DFT results

Crystal; Method; Remark; ΔV_th [V]; Δt (thickness added to the stack) [Å]; Energy per cation relative to the crystalline oxide [eV]
amorphous SiO2/HfO2 with a mixed-oxide dipole layer (50% Mg, 50% Sc); r2SCAN; a learned potential made the glass; -0.277; 1.81; 0.135
amorphous SiO2/largely crystalline HfO2 with an oxide layer of 75% Ho and 25% Gd; r2SCAN; a learned potential made the glass; -0.245; 2.518; -0.081
a-SiO2/largely crystalline HfO2 stack with a dipole layer of 75% Ba/25% W oxide; r2SCAN; a learned potential made the glass; -1.109; 3.431; -1.374